ScK2Te3O12 (R-3m) by HSE06 -> calculated band gap 0.00 eV
HgLi2GeO4 (I-42m) by HSE06 -> calculated least direct gap 3.07 eV, calculated band gap with spin-orbit coupling 2.49 eV, calculated least direct gap with spin-orbit coupling 3.06 eV
ZnLaSi (I41md) by r²SCAN -> density of states within about 0.4 eV of the Fermi level 0.580 states/eV per atom
TbAs (100)/SrNb4O6 (001) interface by r²SCAN+rVV10 -> work of separation 1.78 J/m², shortest distance across 2.37 Å, contact potential 2.45 eV
Np3ThCs4Se8 (R-3m) by r²SCAN+rVV10 -> resistivity times mean free path along worst axis 99.1 ×10⁻¹⁶ Ω m², spin polarisation of current 76 %
Ti3Se7 (P-1) by r²SCAN+rVV10 -> net moment 0.00 μB per atom
ZrS2IBr (P-1), two-dimensional crystal, 1 monolayer by r²SCAN+D3(BJ) -> cleavage energy 0.22 J/m²
W(110) on Nb2C(01−11) (anti-CdI2 structure) by r²SCAN+rVV10 -> work of separation 4.87 J/m², work of adhesion (at most twice the metal's surface energy) 4.87 J/m², contact angle 75.8 degrees, spacing 1.84 Å
Ga3InPAs3 (R3m), neutral vacancy on the gallium sublattice (site 2 of 3), 32-atom simulation cell by HSE06 -> calculated widest gap near the Fermi level 0.930 eV, calculated gap between filled and empty levels 0.000 eV
La2BaO4 (Fd-3m), hole self-trapping by r²SCAN -> trapping energy 0.47 eV, level above valence band 1.27 eV, distortion energy 0.80 eV
Au (111)/ZnSb (100) interface, coincidence cell 3 by r²SCAN+rVV10 (remark: this method failed a lab check: work of separation) -> work of separation 1.34 J/m²
ScMgNi (Cmcm), (010) surface, ending in Mg over Sc by r²SCAN -> tensile surface stress averaged over directions 0.4 N/m
ScPtAu2 (I4/mmm) by r²SCAN -> mean Bader charge (Sc) 1.72 e, mean Bader charge (Pt) -0.78 e, mean Bader charge (Au) -0.47 e
Zn3Y2 (Cmcm), (010)-oriented surface by r²SCAN -> surface energy 0.92 J/m²
ordered Cs0.5Rb0.5O (C2/c) by GW (G0W0@r²SCAN) -> calculated smallest direct gap 3.705 eV
Cd4OS3 (Pmn21), nitrogen incorporated on the sulfur sublattice, 4b site (0.25, 0.33, 0.11), under growth conditions most favorable to the defect by r²SCAN with HSE06 band edges -> formation energy with Fermi level at valence band top (charge 0) 3.34 eV, formation energy with Fermi level at valence band top (charge -1) 4.28 eV
Bi2Mg (Cmcm) by r²SCAN+rVV10 -> interband ε2 (0.5 eV) 72, interband ε2 (0.75 eV) 50, interband ε2 (1 eV) 53, interband ε2 (1.25 eV) 44, interband ε2 (1.5 eV) 25, interband ε2 (2 eV) 18
Cu4PtSc5 (P4/mmm) by r²SCAN -> states at Fermi level with spin-orbit coupling 0.59 per eV per atom, cohesive energy with spin-orbit coupling 4.56 eV/atom
MgPSeS2 (C2/m) by r²SCAN+rVV10 -> mean on site force constant (Mg) 80 N/m, mean on site force constant (P) 364 N/m, mean on site force constant (Se) 136 N/m, mean on site force constant (S) 153 N/m
MgVFe4 (F-43m) by r²SCAN -> volume 13.4 Å³ per atom
MnCr2V (Immm) by r²SCAN -> colour CIELAB (L*) 78, colour CIELAB (a*) 1, colour CIELAB (b*) 1, colour CIELAB (C*) 1
MnZn3O4 (Pmn21) by r²SCAN+U -> mean Bader charge (Zn) 1.28 e, mean Bader charge (Mn) 1.46 e, mean Bader charge (O) -1.32 e
Cd2PbSeTe2 (P3m1), at 2 gigapascals by vdW-DF3-opt2 -> volume 34.6 Å³ per atom
Ta10CoBa4O30 (Imm2) by r²SCAN+U -> nearest neighbours (Ta–O) 1.90 Å, nearest neighbours (Co–O) 2.17 Å, nearest neighbours (Ba–O) 2.67 Å